Simulation summary

- Y4As3Se in I4/mmm: r2SCAN+rVV10 unit-cell volume (16 atoms) 387.2 Å³, volume per atom 24.20 Å³
- CTe$_{2}$ in Pa$\bar{3}$: r2SCAN+rVV10 cell volume (12 atoms) 426.2 Å³, volume per atom 35.52 Å³
- Co$_{2}$Ir$_{4}$MoTa in Pm: r²SCAN conventional cell volume 109.6 Å³, number of formula units Z 1
- BaSb2O6 in P-31m: r2SCAN+rVV10 cell volume 140.7 Å³, number of atoms in the cell 9
- MgC$_{2}$ in P$\bar{6}$m2: r²SCAN unit-cell volume (3 atoms) 40.08 Å³, volume per atom 13.36 Å³
- InKF$_{3}$ in R$\bar{3}$: N12 unit cell volume (hexagonal axes, Z = 6) 558.9 Å³
- calcite CaCO3 in R-3c: r²SCAN unit-cell volume (hexagonal axes) 370.3 Å³, number of formula units Z 6
- PtEuAs$_{2}$ in Cmcm: GGA-PBEsol unit-cell volume (Z = 4) 331.6 Å³